DFT results

Na4B2O5 (space group C2/c, #15)
functional: r²SCAN
highest lattice vibrational frequency: 1462 cm^-1
highest Γ-point LO phonon wavenumber: 1447 cm^-1
phonon band centre: 450 cm^-1
Debye temperature from the first moment of the phonon density of states: 863 K
maximum phonon gap: 128 cm^-1
zero-point vibrational energy (ZPVE): 83.7 meV per atom

Ti3TaSb2P2 (space group P3m1, #156), keeping the ZrTi3Sb2P2 lattice
functional: PET-OMat-S (machine-learned potential)
remark: without LO-TO splitting
highest optical phonon frequency at Γ: 392 cm^-1

Tl7Sb2 (space group Im-3m, #229)
functional: r2SCAN+rVV10
thallium 6s density of states at the Fermi energy per eV per thallium atom: 0.082
thallium 6p density of states at the Fermi energy per eV per thallium atom: 0.25
antimony 5s density of states at the Fermi energy per eV per antimony atom: 0.066
antimony 5p density of states at the Fermi energy per eV per antimony atom: 0.46

C6H8ClCuN2 (space group C2/c, #15)
functional: r2SCAN+rVV10
stiffness matrix element C46: 2.0 GPa

antiperovskite Mn4N
functional: r²SCAN
intermediate-to-maximum principal plasma frequency ratio: 1
integrated solar absorptance A_sol of an optically flat surface: 53 %
visible light transmission (VLT) at 200 nm film thickness: 0.00 %
plasmonic quality factor −ε1/ε2 at 555 nm: 0.00
optical reflectivity at a wavelength of 555 nm: 48 %
polarization-dependent reflectance difference (555 nm): 0 points

ThCrSe3 (space group Pnma, #62)
functional: r²SCAN
mean Cr Bader volume: 12.2 Å³
mean Th Bader volume: 21.4 Å³
mean Se Bader volume: 28.5 Å³

Ga5AuSc (space group P4/mmm, #123)
functional: r²SCAN
heat of formation: -0.30 eV per atom

ZrCs2I6 (space group Fm-3m, #225)
functional: r2SCAN+rVV10
Cs 5p PDOS per atom integrated over occupied states: 6.0
occupied Cs 5p band center relative to the valence band maximum: -7.50 eV
Zr 4d PDOS per atom integrated over occupied states: 2.6
I 5p PDOS per atom integrated over occupied states: 5.4
occupied I 5p band center relative to the valence band maximum: -1.48 eV

OsPb2O6 (space group P21/c, #14)
functional: r²SCAN
mean Pb Bader volume: 19.9 Å³
mean Os Bader volume: 9.2 Å³
mean O Bader volume: 14.7 Å³

Sn3Rh2Y3 (space group P-62m, #189)
functional: r²SCAN
interband ε2 at 0.5 eV: 67
interband ε2 at 0.75 eV: 55
interband ε2 at 1 eV: 39
interband ε2 at 1.25 eV: 30
interband ε2 at 1.5 eV: 25
interband ε2 at 2 eV: 15

ZnLiRbBr4 (space group P21/m, #11)
functional: r2SCAN+rVV10 shifted to the HSE06 gap
n(0): 1.75
optical dielectric constant: 3.08
optical constant n at 589 nm: 1.79
optical birefringence (λ → ∞): 0.029
birefringence at 589 nm: 0.031
Abbe's number: 35

Ti6NbNi5 (space group Cmmm)
functional: r²SCAN
total magnetic moment per atom: 0.00 μB/atom

Mg7Y (space group Fm-3m, #225)
functional: r²SCAN
spectral position of the reflectivity minimum: 510 nm
reflectivity at the dip wavelength: 63 %

Rb5LaO4 (space group Pmmn)
functional: r2SCAN+rVV10 shifted to the HSE06 gap
direct absorption onset at α = 1 μm⁻¹: 3.82 eV
calculated energy difference ΔE (absorption onset minus band gap): 1.02 eV
direct absorption onset at α = 10 μm⁻¹: 4.43 eV
direct optical absorption coefficient α at λ = 589 nm: 0.00 per μm
photovoltaic efficiency limit of a 0.5 μm film from direct optical transitions: 1.1 %

TiNa2O3 (space group C2/c, #15), at 600 kelvin
functional: r²SCAN
median vg (heat carriers, lowest-κ direction): 2.5 km/s
median phonon scattering time for heat-carrying modes in the direction of poorest heat conduction: 2.6 ps

AlHg2AgTe4 (space group I-42m, #121)
functional: HSE06 with spin–orbit coupling
undoped Seebeck coefficient α at 600 K (scattering rate ∝ DOS): -601 μV K⁻¹
undoped Seebeck coefficient α at 900 K (scattering rate ∝ DOS): -394 μV K⁻¹